First-principles data

Formula	Symmetry	Method	Remark	Result
monoclinic Na₂YPaTe₄	P2/m, no. 10	r²SCAN+rVV10	-	E above hull 23 meV per atom; cohesive energy 4.24 eV atom⁻¹; Fermi-level density of states 0.25 per eV per atom; bare Sommerfeld coefficient 4.72 mJ/(mol K²); mass density 5.80 g/cc; formation energy E_f calculated with spin–orbit coupling (SOC) -1.295 eV atom⁻¹
tetragonal BaIrPdGe₂	I-4m2, no. 119	r²SCAN	-	E above hull 47 meV per atom; cohesive energy 4.87 eV atom⁻¹; Fermi-level density of states 0.48 per eV per atom; bare Sommerfeld coefficient 5.65 mJ/(mol K²); mass density 8.74 g/cc; formation energy E_f calculated with spin–orbit coupling (SOC) -0.654 eV atom⁻¹
monoclinic Tm₂YIn₃Te₆	C2/m, no. 12	r²SCAN+rVV10	4f levels left out	E above hull 22 meV per atom; Fermi-level density of states 0.012 per eV per atom; bare Sommerfeld coefficient 0.4 mJ/(mol K²); mass density 6.50 g/cc; formation energy E_f calculated with spin–orbit coupling (SOC) -1.105 eV atom⁻¹
Y5As4S	Immm	r²SCAN	-	E above hull 5 meV per atom; cohesive energy 5.44 eV atom⁻¹; Fermi-level density of states 0.18 per eV per atom; bare Sommerfeld coefficient 4.4 mJ/(mol K²); mass density 5.37 g/cc
TbNiB4	I4/mmm	r²SCAN	-	E above hull 0.0 meV per atom; Fermi-level density of states 0.28 per eV per atom; bare Sommerfeld coefficient 3.96 mJ/(mol K²); mass density 7.20 g/cc
monoclinic La₃Cu₇Si₄	C2/m, no. 12	r²SCAN	-	E above hull 126 meV per atom; cohesive energy 4.51 eV atom⁻¹; Fermi-level density of states 0.36 per eV per atom; bare Sommerfeld coefficient 11.8 mJ/(mol K²); mass density 6.66 g/cc
tetragonal Ru₃ZnAl₄	P4/mmm, no. 123	r²SCAN	-	E above hull 54 meV per atom; cohesive energy 4.97 eV atom⁻¹; Fermi-level density of states 0.28 per eV per atom; bare Sommerfeld coefficient 5.36 mJ/(mol K²); mass density 7.32 g/cc
YMgSi2	Pnma	r²SCAN	-	E above hull 80 meV per atom; cohesive energy 4.27 eV atom⁻¹; Fermi-level density of states 0.26 per eV per atom; bare Sommerfeld coefficient 2.44 mJ/(mol K²); mass density 3.56 g/cc